DFT results

Q: What does LDA give for Fe2Ni9Pb (P4/mmm, no. 123) (remark: another spin order may be lower)?
A: The magnetic moment per formula unit is 10.06 μB.

Q: What does r²SCAN+rVV10 give for Na3LiS4 (P-6m2, no. 187)?
A: The magnetic moment per formula unit is 0.00 μB.

Task: estimate the r²SCAN+U result for Na2PbCuF6 (P21/c, no. 14).
Answer: magnetic moment per formula unit 0.00 μB

Q: What does r²SCAN+U give for Y2MnFeO6 (P21/c, no. 14)?
A: The magnetic moment per formula unit is 0.00 μB.

Q: What does PBEsol give for Fe2NF (R3m) (remark: another spin order may be lower)?
A: The magnetic moment per formula unit is 3.10 μB.

Q: What does r2SCAN give for K2NaMn2O4 (Fddd, no. 70) (remark: another spin order may be lower)?
A: The magnetic moment per formula unit is 9.0 μB.

Q: What does r2SCAN give for La2MgO4 (Pbcm, no. 57)?
A: The magnetic moment per formula unit is 0.00 μB.

Task: estimate the BEEF-vdW result for TbPtP (F-43m, no. 216) (remark: another spin order may be lower).
Answer: magnetic moment per formula unit 5.94 μB

Task: estimate the r2SCAN result for V6GaSi (Pm-3, no. 200).
Answer: magnetic moment per formula unit 2.33 μB

Task: estimate the PBE+U result for Cs2K4Ni2O5 (P42/mnm).
Answer: magnetic moment per formula unit 0.00 μB

Q: What does HSE03 give for Ir2Cu2Ni (C2/m, no. 12) (remark: another spin order may be lower)?
A: The magnetic moment per formula unit is 0.81 μB.

Task: estimate the r²SCAN+D4 result for GaF2 (Pc, no. 7).
Answer: magnetic moment per formula unit 0.00 μB

Task: estimate the r2SCAN result for Li8Hf3TiN8 (Pm, no. 6).
Answer: magnetic moment per formula unit 0.00 μB

Q: What does r2SCAN give for Sc6CrSb2 (P-62m, no. 189)?
A: The magnetic moment per formula unit is 0.96 μB.

Task: estimate the r2SCAN result for Pd2RhSe6 (P-31m).
Answer: magnetic moment per formula unit 0.00 μB

Q: What does r2SCAN give for KSc20Se30 (P2/m, no. 10)?
A: The magnetic moment per formula unit is 0.00 μB.